DFT results

Task: estimate the BEEF-vdW result for corundum-type V$_2$O$_3$.
Answer: elastic constant C33 323 GPa, elastic constant C44 119 GPa and elastic constant C66 81.1 GPa
In the lab, V2O3 (R-3c) shows a C33 of 316 GPa (high-temperature metallic phase, 298 K) and a C44 of 80 GPa (high-temperature metallic phase, 273 K).

Q: What does revPBE+D3 give for antifluorite Be$_2$C?
A: The elastic constant C33 is 622 GPa, the elastic constant C44 is 247 GPa and the elastic constant C66 is 247 GPa.